Simulation summary

Ti₄VN₄ in I4/m, no. 87, compare: mixture
functional: RPBE against the same mixture relaxed again
energy in RPBE above the mixture of its competing phases: 28 meV per atom